First-principles data

Cr₃GeN [P-42₁m] by r²SCAN → wavelength of the dip in reflectivity 420 nm, reflectance at the dip 41 %
substitutional In at the SiO₂/Si(111) interface, Si site, graded interface model, 1.95×10¹⁴ cm⁻² by HSE06 (remark: energies inside the insulator are largely the cost of charging the slab; an idealized interface; this method failed its lab check) → E(Si site, interior of Si) − E(main interface site) 0.08 eV, substitutional impurity energy in the third atomic plane of silicon, referenced to the principal interface site 0.00 eV
Mg₂Cu₃Si (magnesium copper silicide) [P6₃/mmc] by r²SCAN → transition temperature Tc calculated with μ* set to 0.10 0.00 K, transition temperature Tc calculated with μ* set to 0.16 0.00 K
Zn₂Rb₂AsP [P-6m2], antisite phosphorus on the zinc sublattice, position 1c, fractional coordinates 1/3, 2/3, 0, growth conditions minimizing the defect's E_f by r2SCAN+rVV10 with HSE06 band edges (remark: further charges may be stable) → E_f(q = +1, EF = E_VBM) 1.03 eV, E_f(q = 0, EF = E_VBM) 1.47 eV, E_f(q = -1, EF = E_VBM) 2.39 eV